DFT results

orthorhombic Zr6CoRh2 (No. 38) by r²SCAN → unit cell volume 349.2 Å³, number of formula units Z 2, volume per atom 19.40 Å³
orthorhombic NbMoTa2S8 (No. 47) by SevenNet-l3i5 (machine-learned potential) → unit cell volume 240.3 Å³, number of formula units Z 1
tetragonal Cu2BiInSe4 (No. 121) by MS2 → unit cell volume (16 atoms) 413.6 Å³, volume per atom 25.85 Å³
monoclinic Ba2ZnO2Br2 (No. 12) by GGA-PBEsol → unit cell volume 336.9 Å³, number of formula units Z 2
tetragonal BiScTe3 (No. 129) by r2SCAN+rVV10 → unit cell volume (10 atoms) 298.3 Å³
tetragonal Co2NiAl3 (No. 123) by GGA-PBEsol → unit cell volume (6 atoms) 68.50 Å³, volume per atom 11.42 Å³
tetragonal Ba9SrTi10O30 (No. 75) by HSEsol → unit cell volume 618.0 Å³, number of formula units Z 1
rhombohedral Sr7ZnAl12O24Se2 (No. 160) by HSE06 → unit cell volume (hexagonal axes) 2345 Å³, number of formula units Z 3, volume per atom 16.99 Å³
rock-salt LaSb by SCAN → unit cell volume 279.7 Å³, number of formula units Z 4, volume per atom 34.96 Å³
Ca4HfN4 (P-1) by r²SCAN → unit cell volume (Z = 2) 301.9 Å³
triclinic In5GaN2P2As2 (No. 1) by GGA-PBEsol → unit cell volume 257.2 Å³, number of atoms in the cell 12
orthorhombic Sr2Cu2O5 (No. 63) by r²SCAN → unit cell volume 457.2 Å³, number of atoms in the cell 36
YSc2Ga2N5 (Imm2) by PET-MAD-S 1.6+D3(BJ) (machine-learned potential) → unit cell volume 225.4 Å³, number of atoms in the cell 20
cubic OsSi2 (No. 225) by GGA-PBE → unit cell volume (12 atoms) 187.2 Å³, volume per atom 15.60 Å³
rhombohedral Be3CdS2Se2 (No. 160) by PET-OMat-S (machine-learned potential) → unit cell volume (hexagonal axes) 442.5 Å³, number of formula units Z 3
AgCuZnSiSe4 (I-4) by SCAN0 → unit cell volume (Z = 2) 358.6 Å³, volume per atom 22.42 Å³
orthorhombic SnSiO4 (No. 51) by MACE-MPA-0 (machine-learned potential) → unit cell volume 271.8 Å³, number of atoms in the cell 12, volume per atom 22.65 Å³
orthorhombic CuBiS2 (No. 62) by PET-MAD-S 1.6 (machine-learned potential) → unit cell volume (Z = 4) 352.9 Å³, volume per atom 22.05 Å³
triclinic MgCdZnSe3 (No. 1) by MACE-MPA-0 (machine-learned potential) → unit cell volume 322.6 Å³, number of atoms in the cell 12
monoclinic Fe4Pt3Mn (No. 12) by GGA-PBEsol → unit cell volume (16 atoms) 209.6 Å³, volume per atom 13.10 Å³
CuZnAlSe3 (Cm) by SG4 → unit cell volume 259.8 Å³, number of atoms in the cell 12
zinc-blende AlAs by LAK → unit cell volume (8 atoms) 188.3 Å³, volume per atom 23.54 Å³
orthorhombic TaVS5 (No. 25) by GGA-PBEsol (remark: doubtful: it relaxed to a cell whose proportions differ from the given one's by over 8%) → unit cell volume 363.2 Å³, number of formula units Z 2
LiPdSn2 (R3m) by r2SCAN+rVV10 → unit cell volume (hexagonal axes, Z = 3) 251.6 Å³